First-principles data

PBEsol gives GaBSbAs (No. 25) a volume of the unit cell of 81.33 Å³, a number of formula units Z of 1 and a volume per atom of 20.33 Å³.

PBE predicts that NbTaO5 (No. 26) has a cell volume V (Z = 2) of 250.6 Å³.

WC predicts that GaInN2 (No. 160) has a cell volume V (hexagonal axes) of 164.6 Å³ and a number of formula units Z of 3.

r2SCAN+rVV10 gives C22H42Cl4N4Pd (No. 12) a unit cell volume (146 atoms) of 1336 Å³.

PBEsol gives Al5NiTaTi (No. 123) a unit cell volume (Z = 1) of 120.0 Å³ and a volume per atom of 15.00 Å³.

PBEsol gives VMgF6 (No. 148) a volume of the unit cell (hexagonal axes) of 319.3 Å³ and a number of atoms in the cell of 24.

r2SCAN predicts that NiScGe3 (No. 65) has a unit cell volume of 336.8 Å³, a number of atoms in the cell of 20 and a volume per atom of 16.84 Å³.

r2SCAN predicts that Zn3CrZr4 (No. 123) has a cell volume (8 atoms) of 146.6 Å³.